Computed values

formula, space group, system, method, remark, formation energy [eV/atom], lab value
CdUO4, R-3m, -, r2SCAN+U, -, -2.60, -
NaOH, "Pna21, no. 33", -, DFT (PBE), -, -1.32, "NaOH (rhombic, Cmcm): formation enthalpy = -425 kJ/mol, or -1.47 eV/atom (298 K)"
Rb2Zn2W3O12, R3, -, r2SCAN meta-GGA, -, -2.18, -
GeBrF, P212121, -, r2SCAN+rVV10, -, -1.37, -
Mo4S5Se3, "Pm, no. 6", "Pm-ordered, unlike-pair fraction 35%", rVV10, doubtful: it includes the strain energy of another functional's geometry, -0.79, -
Zr5GaSb3, Cmcm, -, r2SCAN meta-GGA, -, -0.75, -
W2PSe4Cl3, "R3, no. 146", -, r2SCAN+rVV10, -, -0.70, -
2H-GaCuO2, -, -, r2SCAN meta-GGA, doubtful: it includes the strain energy of another functional's geometry, -1.54, -
Cr2Nb2CN, "P4mm, no. 99", -, r2SCAN meta-GGA, -, -0.56, -
EuBiThO5, P4/nmm, -, r2SCAN+rVV10, -, -3.01, -
YInSiGeO7, P1, -, DFT-LDA, doubtful: it includes the strain energy of another functional's geometry, -2.76, -
barium magnesium phosphide Ba3Mg26P6, "P4/mmm, no. 123", -, r2SCAN meta-GGA, -, -0.42, -
yttrium vanadium germanide YVGe3, "P63/mmc, no. 194", -, DFT (PBE), -, -0.46, -
calcium niobium nitride Ca2NbN2, "R3m, no. 160", -, r2SCAN+rVV10, -, -1.12, -
ytterbium magnesium antimonide YbMg2Sb2, "P-3m1, no. 164", -, r2SCAN+rVV10, -, -0.84, -
actinium magnesium phosphide Ac2Mg3P4, "P-6m2, no. 187", -, r2SCANh, -, -1.20, -